a-SiC0.435N0.739 (2.736 g/cc)
functional: r²SCAN+rVV10
remark: a learned potential made the glass; the glass is under strong stress; this method failed its lab check; its conductivities tend to be low
Allen-Feldman thermal conductivity at 100 K: 0.512 W/mK
Allen-Feldman thermal conductivity at 150 K: 0.821 W/mK
Allen-Feldman thermal conductivity at 200 K: 1.05 W/mK
Allen-Feldman thermal conductivity at 250 K: 1.22 W/mK
Allen-Feldman thermal conductivity at 400 K: 1.51 W/mK
Allen-Feldman thermal conductivity at 500 K: 1.60 W/mK

amorphous Si24Se76
functional: r²SCAN+rVV10
remark: a learned potential made the glass; this method failed its lab check; its conductivities tend to be low
Allen-Feldman thermal conductivity at 600 K: 0.144 W/mK

amorphous tin indium germanium oxide (Sn0.58In0.31Ge0.11O1.845)
functional: r²SCAN+rVV10
remark: a learned potential made the glass; this method failed its lab check; its conductivities tend to be low
Allen-Feldman thermal conductivity at 100 K: 0.427 W/mK
Allen-Feldman thermal conductivity at 150 K: 0.563 W/mK
Allen-Feldman thermal conductivity at 200 K: 0.658 W/mK
Allen-Feldman thermal conductivity at 250 K: 0.725 W/mK
Allen-Feldman thermal conductivity at 400 K: 0.830 W/mK
Allen-Feldman thermal conductivity at 500 K: 0.863 W/mK

a-Si24.9Al8.8Ba4.6O50N11.7
functional: r²SCAN+rVV10
remark: a learned potential made the glass; this method failed its lab check; its conductivities tend to be low
Allen-Feldman thermal conductivity at 100 K: 0.403 W/mK
Allen-Feldman thermal conductivity at 150 K: 0.587 W/mK
Allen-Feldman thermal conductivity at 200 K: 0.719 W/mK
Allen-Feldman thermal conductivity at 250 K: 0.814 W/mK
Allen-Feldman thermal conductivity at 400 K: 0.982 W/mK
Allen-Feldman thermal conductivity at 500 K: 1.04 W/mK